DFT results

Pd₄IrTi₅ (space group P4/mmm) by r²SCAN → resistivity times mean free path along worst axis 16.7 ×10⁻¹⁶ Ω m²
SnGe₅N₈ (space group F4̄3m) by PBEsol → bulk modulus 219 GPa